Simulation summary

r²SCAN+rVV10 gives Cs2TcOBr5 (space group I4mm) a unit cell volume of 581.9 Å³ and a number of formula units Z of 2.

DFT (PBEsol) predicts that PdIn3Zn4 (space group P4/mmm) has a conventional cell volume of 145.8 Å³, a number of formula units Z of 1 and a volume per atom of 18.22 Å³.

HSE06+D3 predicts that orthorhombic GaOBr (space group Pca21) has a unit-cell volume of 251.9 Å³ and a number of atoms in the cell of 12.

r2SCAN meta-GGA predicts that hexagonal LaPd2H2 (space group P6/mmm) has a unit-cell volume (Z = 1) of 70.25 Å³.

DFT (PBEsol) gives orthorhombic HfTi3N2 (space group Imma) a unit cell volume of 307.6 Å³ and a number of formula units Z of 4.

HSE06 hybrid DFT predicts that HfZr3Ni4Ga2Sb2 (space group C2) has a unit cell volume (24 atoms) of 426.1 Å³.

r2SCAN meta-GGA gives EuNi2Cu3 (space group P6/mmm) a volume of the conventional unit cell of 86.16 Å³ and a number of formula units Z of 1.

r2SCAN meta-GGA predicts that orthorhombic KAsO3 (space group Pbcn) has a cell volume of 641.6 Å³ and a number of formula units Z of 8.

PBE+U gives rhombohedral NaMn8O13 (space group R-3) a volume of the conventional unit cell (hexagonal axes, Z = 3) of 755.7 Å³ and a volume per atom of 11.45 Å³.

PET-OMat-S (machine-learned potential) predicts that cubic RuSi (space group F-43m) has a volume of the conventional unit cell (8 atoms) of 150.5 Å³.

HSE06 hybrid DFT gives tetragonal TiW (space group I4/mmm) a cell volume of 257.3 Å³, a number of atoms in the cell of 16 and a volume per atom of 16.08 Å³.

r2SCAN meta-GGA gives rocksalt SnS (space group Fm-3m) a unit-cell volume (Z = 4) of 196.2 Å³ and a volume per atom of 24.52 Å³.

DFT (PBEsol) predicts that RbScS2 (space group P63/mmc) has a unit cell volume (8 atoms) of 187.4 Å³.

PET-OMat-S (machine-learned potential) gives orthorhombic ZrGe2C3 (space group Imm2) a unit cell volume of 164.2 Å³ and a number of formula units Z of 2.

r²SCAN+rVV10 predicts that rhombohedral Cr3N2 (space group R-3c) has a unit cell volume (hexagonal axes, 30 atoms) of 288.3 Å³.

r²SCAN+U gives MnTeO4 (space group Cmmm) a volume of the conventional unit cell of 143.3 Å³ and a number of atoms in the cell of 12.